{"compound": "ReSi3P3", "space_group": "R3m", "method": "r2SCAN", "volume of the unit cell (hexagonal axes, 21 atoms) [Å³]": 398.2}
{"compound": "IrNd6Te5", "space_group": "C2/m", "method": "r2SCAN+rVV10", "conventional cell volume [Å³]": 757.4, "number of formula units Z": 2}
{"compound": "BrMnS2Sb", "space_group": "C2/m", "method": "PBE", "unit cell volume (Z = 4) [Å³]": 470.2}
{"compound": "O4UY", "space_group": "P4/mmm", "method": "r2SCAN", "conventional cell volume (6 atoms) [Å³]": 75.82}
{"compound": "CoMnO6Sn2", "space_group": "R3", "method": "CHGNet 0.3.0 (machine-learned potential)", "remark": "not the ground state", "unit-cell volume (hexagonal axes, Z = 3) [Å³]": 360.1}
{"compound": "P4Sb2Zn3", "space_group": "P-1", "method": "r2SCAN+rVV10", "unit-cell volume (Z = 8) [Å³]": 1651}
{"compound": "Cu4HfMg", "space_group": "F-43m", "method": "LDA", "volume of the unit cell (24 atoms) [Å³]": 321.2}
{"compound": "BGaNP", "space_group": "P3m1", "method": "PET-OMat-S (machine-learned potential)", "volume of the conventional unit cell (Z = 1) [Å³]": 48.21}
{"compound": "AgCuS", "space_group": "C2/m", "method": "vdW-DF-C09", "unit-cell volume (Z = 4) [Å³]": 185.4}
{"compound": "La2Ir3Sn", "space_group": "R-3m", "method": "r2SCAN", "volume of the unit cell (hexagonal axes, Z = 3) [Å³]": 368.5, "volume per atom [Å³]": 20.47}
{"compound": "CO5Zr6", "space_group": "P4/mmm", "method": "r2SCAN", "volume of the conventional unit cell (12 atoms) [Å³]": 156.0}
{"compound": "Ge2Si2Sn", "space_group": "R3m", "method": "PBEsol", "unit cell volume (hexagonal axes) [Å³]": 715.0, "number of formula units Z": 6}